Simulation summary

crystal	space group	method	Tc obtained from the isotropic Eliashberg equations with the r²SCAN functional [K]
SrRh6SiSb3	P-6m2, no. 187	isotropic Eliashberg theory in r2SCAN	0.0
LiCaPd2H6	Fm-3m, no. 225	isotropic Eliashberg theory in r2SCAN	1.3
Zr2Nb2MoAl	Ama2	isotropic Eliashberg theory in r2SCAN	10.3
ReBe4Si	F-43m, no. 216	isotropic Eliashberg theory in r2SCAN	8.2